Simulation summary

ordered Hf<sub>0.5</sub>Ti<sub>0.5</sub>PtSe<sub>4</sub>, niobium substitutional on platinum (Nb<sub>Pt</sub>) (site 1 of 2) in a sheet, 1 in 4 by r²SCAN → ionization potential (IP) 5.39 eV
orthorhombic SbOF (antimony(III) oxyfluoride) (P2<sub>1</sub>2<sub>1</sub>2<sub>1</sub>, orthorhombic), (101) surface by r2SCAN+D4 → surface ionization potential (IP) 6.51 eV